monoclinic C5Si7 in Cm | DFT (PBE) | unit-cell volume (24 atoms): 309.2 Å³
Fe3Ge in Pm-3n | PET-OMat-S (machine-learned potential) | unit-cell volume (Z = 2): 96.30 Å³ | volume per atom: 12.04 Å³
rhombohedral BiNbLi2O6 in R3 | DFT-LDA | unit-cell volume (hexagonal axes, 30 atoms): 338.0 Å³
LiBH4 in Cc | r2SCAN meta-GGA | unit-cell volume (24 atoms): 198.2 Å³
ScHfNi2 in Cmmm | r2SCAN meta-GGA | unit-cell volume (8 atoms): 125.5 Å³ | volume per atom: 15.68 Å³
cubic ordered In0.25Al0.75N in P-43m | r2SCAN meta-GGA | unit-cell volume: 92.40 Å³ | number of atoms in the cell: 8
rhombohedral ReBa2NaO6 in R-3 | DFT (PBE) | unit-cell volume (hexagonal axes, Z = 3): 444.9 Å³
c-zirconium(IV) nitride | GAM | unit-cell volume: 324.6 Å³ | number of formula units Z: 4 | volume per atom: 11.59 Å³
KNaCu2Se2 in P-3m1 | HSE06 hybrid DFT | unit-cell volume: 134.3 Å³ | number of formula units Z: 1 | volume per atom: 22.38 Å³
Cs2NpI6 in Fm-3m | MACE-MPA-0+D3(BJ) (machine-learned potential) | unit-cell volume: 1632 Å³ | number of atoms in the cell: 36 | volume per atom: 45.34 Å³
B2 nickel monoaluminide in Pm-3m | DFT (PBEsol) | unit-cell volume: 23.47 Å³ | number of formula units Z: 1
Mo2Ag2Cu in I4mm | EAM (force field) (remark: doubtful: it relaxed to a cell whose proportions differ from the given one's by over 8%) | unit-cell volume (10 atoms): 164.4 Å³ | volume per atom: 16.44 Å³
rhombohedral GaAl5Ag9 in R3 | r2SCAN meta-GGA | unit-cell volume (hexagonal axes): 809.0 Å³ | number of atoms in the cell: 45
ScCoZn in Imma | PET-OMat-S (machine-learned potential) | unit-cell volume: 180.4 Å³ | number of formula units Z: 4
orthorhombic SnZr3O in Cmcm | r2SCAN meta-GGA | unit-cell volume: 364.4 Å³ | number of formula units Z: 4 | volume per atom: 18.22 Å³
tetragonal In2Rh2Ca in P4/mbm | r2SCAN meta-GGA | unit-cell volume: 190.1 Å³ | number of formula units Z: 2
Ba2ZnO2BrCl in Cm | DFT (PBEsol) | unit-cell volume: 326.1 Å³ | number of atoms in the cell: 14 | volume per atom: 23.29 Å³
rhombohedral BaCN2 (barium cyanamide) in R-3m | PET-OMat-S (machine-learned potential) | unit-cell volume (hexagonal axes): 252.8 Å³ | number of formula units Z: 3
AlB2-type vanadium diboride | DFT (PBE) | unit-cell volume (Z = 1): 23.65 Å³
trigonal Al2ScLaO6 in P-3m1 | DFT (PBEsol) | unit-cell volume (Z = 1): 117.8 Å³
rhombohedral ZnCuIrLa in R3m | r2SCAN meta-GGA | unit-cell volume (hexagonal axes): 238.3 Å³ | number of atoms in the cell: 12
tetragonal Hg2Cr2V5 in I4/mmm | r2SCAN meta-GGA | unit-cell volume (Z = 2): 274.9 Å³ | volume per atom: 15.27 Å³
chalcopyrite magnesium germanium phosphide | r2SCAN meta-GGA | unit-cell volume (Z = 4): 352.8 Å³ | volume per atom: 22.05 Å³
rhombohedral In3BrCl3 in R3c | r2SCAN+rVV10 | unit-cell volume (hexagonal axes, Z = 6): 1144 Å³ | volume per atom: 27.24 Å³
GaTa4Se8 in F-43m | r2SCAN meta-GGA | unit-cell volume: 1138 Å³ | number of formula units Z: 4
cubic SnLaLi in F-43m | DFT (PBE) | unit-cell volume: 323.9 Å³ | number of formula units Z: 4
spinel cadmium indium sulfide | r2SCAN meta-GGA | unit-cell volume (Z = 8): 1301 Å³
YIrBi in P-62m | PET-OMat-S (machine-learned potential) | unit-cell volume (9 atoms): 204.7 Å³
orthorhombic InLaGe in Cmcm | r2SCAN meta-GGA | unit-cell volume (Z = 4): 334.0 Å³
orthorhombic V3CuY4O16 in C222 | r2SCAN+U | unit-cell volume (Z = 2): 644.2 Å³ | volume per atom: 13.42 Å³
triclinic Cd3(AsO4)2 (cadmium arsenate) in P-1 | r2SCAN meta-GGA | unit-cell volume (13 atoms): 185.0 Å³
hexagonal AlNb12Si5C6 in P-62m | DFT (PBEsol) | unit-cell volume: 328.7 Å³ | number of formula units Z: 1